Calculated properties

formula	space group	case	functional	result
BaAu2S2	I41/amd	at 300 K	r²SCAN+rVV10	frequency below which heat is carried in 100 nm grains (50%) 39 cm-1; frequency below which heat is carried in 100 nm grains (90%) 75 cm-1
RbSm2CuS4	Cmcm	at 600 K	r2SCAN meta-GGA	frequency below which heat is carried in 100 nm grains (50%) 49 cm-1; frequency below which heat is carried in 100 nm grains (90%) 100 cm-1
chalcopyrite GaAlN2	-	at 600 K	r2SCAN meta-GGA	frequency below which heat is carried in 100 nm grains (50%) 138 cm-1; frequency below which heat is carried in 100 nm grains (90%) 329 cm-1
TaNSe	R-3m	at 600 K	r²SCAN+rVV10	frequency below which heat is carried in 100 nm grains (50%) 93 cm-1; frequency below which heat is carried in 100 nm grains (90%) 170 cm-1
LaY2ScSe6	R3	at 600 K	r²SCAN+rVV10	frequency below which heat is carried in 100 nm grains (50%) 33 cm-1; frequency below which heat is carried in 100 nm grains (90%) 129 cm-1
FePS	Pmn21	at 600 K	r2SCAN meta-GGA	frequency below which heat is carried in 100 nm grains (50%) 179 cm-1; frequency below which heat is carried in 100 nm grains (90%) 295 cm-1
BaCa4Cu2N4	P4/ncc	at 600 K	r2SCAN meta-GGA	frequency below which heat is carried in 100 nm grains (50%) 66 cm-1; frequency below which heat is carried in 100 nm grains (90%) 209 cm-1
KYBeF6	P21/m	at 300 K	r2SCAN meta-GGA	frequency below which heat is carried in 100 nm grains (90%) 354 cm-1